At the DFT (r2SCAN) level, Ga6Zr2Y in #191 shows a unit-cell volume of 167.2 Å³ and a number of atoms in the cell of 9.